Calculated properties

At the HSE06 level, monoclinic Ba4Y2O7 (P2_1/c, no. 14) shows a calculated band gap of 4.54 eV.
At the HSE06 level, Ag2HgSiS2Te2 (Aem2) shows a calculated band gap of 1.59 eV.
According to PBEsol, orthorhombic Cd2Zn2S3Se (Pmm2, no. 25) has a calculated band gap of 1.09 eV.
At the QSGW level, orthorhombic SiS (Cmc2_1, no. 36) shows a calculated band gap of 1.73 eV.
In the lab, CdTe (F-43m) shows a band gap of 1.45 eV (298 K). According to HSE06, CdTe has a calculated band gap of 1.53 eV.
At the WC level, ScAlN2 (P4/mmm) (+2.4% biaxial strain in the (001) plane) shows a calculated band gap of 0.64 eV.
At the r²SCAN level, monoclinic Cu2O(SO4) (C2/m, no. 12) shows a calculated band gap of 1.10 eV.
According to HSE06, monoclinic Cs6Cu12ScTi2Mo2ReTe8Se12S4 (Pm, no. 6) has a calculated band gap of 0.49 eV.
At the r²SCAN level, tetragonal Zn3Al12Ge (P4/mmm, no. 123) shows a calculated band gap of 0.00 eV.
According to HSE06, monoclinic NaCa2OsO6 (P2_1/c, no. 14) has a calculated band gap of 1.20 eV.
At the r2SCAN+rVV10 level, K2BaGa4Si8Te24 (P222) shows a calculated band gap of 0.40 eV.
According to HSE06, triclinic PdSe4S2Br2 (P-1, no. 2) has a calculated band gap of 1.77 eV.
According to r²SCAN, hexagonal W3B2C2 (P6_3/mmc, no. 194) has a calculated band gap of 0.00 eV.
At the HISS level, Hf2Zr2S3Se5 (P3m1) (+3% biaxial strain in the (0001) plane, other dimensions held) shows a calculated band gap of 1.67 eV.
According to HSE06, Na6SrI8 (Fm-3m) has a calculated band gap of 4.78 eV.
At the HSE06 level, monoclinic CoPdHf3Si4 (Cm, no. 8) shows a calculated band gap of 0.00 eV.